Simulation summary

compound; space group; system; method; result; measured
tetragonal Al2ZnHf; P4/mmm; -; r²SCAN, harmonic, at constant volume; harmonic phonon specific heat C_ph at 298 K using the r2SCAN functional 90.8 J/(mol K); -
cubic AuScGe; F-43m; element: Au; PBEsol, harmonic, at constant volume; harmonic lattice specific heat at 298 K computed with the PBEsol functional 70.5 J/(mol K); -
tetragonal VBeRbS4; I-4; -; a learned potential, harmonic, on a structure that the potential relaxed and DFT didn't; "upper-to-lower edge frequency ratio of the lowest phonon band gap (machine-learning potential, 1 if no gap) 1.07; zero-point energy from a machine-learned potential 47.0 meV/atom; vibrational entropy at 298 K by a learned potential 212.1 J/(mol K)"; -
trigonal BAlP2; P3m1; -; GGA-PBEsol; entropy at 298.15 K 67.72 J/(mol K); -
triclinic Ac8As8O25; P1; -; r²SCAN, harmonic; "first phonon band gap edge ratio from r2SCAN (upper/lower, 1 when there is no gap) 1.07; zero-point vibrational energy (ZPVE) from the r2SCAN meta-GGA 58.4 meV/atom; S_vib(298 K, r2SCAN) 1017 J/(mol K)"; -
tetragonal GaAg2Te2I; I-4m2; element: Ag; r²SCAN, harmonic; "first phonon band gap edge ratio from r2SCAN (upper/lower, 1 when there is no gap) 1.09; zero-point vibrational energy (ZPVE) from the r2SCAN meta-GGA 18.5 meV/atom; S_vib(298 K, r2SCAN) 295.8 J/(mol K); silver phonon band centre ω_av (r2SCAN) 73 1/cm; mean force constant of Ag (r2SCAN) 46 N/m"; -
rock-salt lead monoselenide (PbSe); -; -; GGA-PBEsol; "heat capacity C_p at 300 K 51.08 J/(mol K); entropy at 298.15 K 101.60 J/(mol K)"; heat capacity 50.2 J/(mol K), standard entropy 24.5 cal/(mol K) (NaCl type, 298 K)
monoclinic Mo7WN12; Cm; -; PBEsol, harmonic, at constant volume; harmonic lattice specific heat at 298 K computed with the PBEsol functional 324 J/(mol K); -